DFT results

Q: What does r2SCAN give for actinium sulfide (Pnma)?
A: The unit cell volume is 561.4 Å³ and the number of formula units Z is 4.

Q: What does PBEsol give for ordered Hg0.25Zn0.75S (P3m1)?
A: The unit cell volume is 164.9 Å³ and the number of atoms in the cell is 8.

Q: What does r2SCAN+U give for Fe1 Ir1 O4 (Cmmm)?
A: The unit cell volume (Z = 2) is 127.3 Å³.

Task: estimate the r2SCAN result for L12 TaIr3 (Pm-3m).
Answer: unit cell volume (4 atoms) 59.24 Å³ and volume per atom 14.81 Å³

Q: What does r2SCAN give for Ni1 S4 V2 (C2/m)?
A: The unit cell volume is 225.1 Å³, the number of atoms in the cell is 14 and the volume per atom is 16.08 Å³.

Q: What does PET-OMat-S+D3(BJ) (machine-learned potential) give for Ge3 N8 Si3 (R-3m)?
A: The unit cell volume (hexagonal axes) is 381.6 Å³ and the number of formula units Z is 3.

Task: estimate the rev-vdW-DF2 result for V2S5 (P21/m).
Answer: unit cell volume 279.2 Å³ and number of formula units Z 2

Task: estimate the r2SCAN+rVV10 result for Ra4Ba4PbGe3 (Pm).
Answer: unit cell volume (Z = 1) 496.8 Å³

Task: estimate the PBEsol result for Ag2 Ge1 S3 (P21/c).
Answer: unit cell volume 509.4 Å³ and number of atoms in the cell 24

Task: estimate the r2SCAN0 result for Ra2TeH2 (I4/mmm).
Answer: unit cell volume 293.3 Å³, number of formula units Z 2 and volume per atom 29.33 Å³

Q: What does SevenNet-l3i5 (machine-learned potential) give for Cu1 Ge6 Y2 (Amm2)?
A: The unit cell volume (Z = 2) is 357.0 Å³.

Q: What does PBEsol give for Bi1 Cs1 S1 Te1 (R3m)?
A: The unit cell volume (hexagonal axes, Z = 3) is 411.9 Å³ and the volume per atom is 34.33 Å³.

Q: What does r2SCAN give for LaCuAs (Cmcm)?
A: The unit cell volume (Z = 4) is 257.5 Å³.

Task: estimate the RPBE result for titanium orthosilicate (P-3m1).
Answer: unit cell volume 251.0 Å³, number of atoms in the cell 12 and volume per atom 20.92 Å³

Task: estimate the r2SCAN+D4 result for Br4 Pt2 Se5 (P2/m).
Answer: unit cell volume (Z = 1) 280.9 Å³

Task: estimate the HSE06 result for TiFeIrGa (F-43m).
Answer: unit cell volume (16 atoms) 210.9 Å³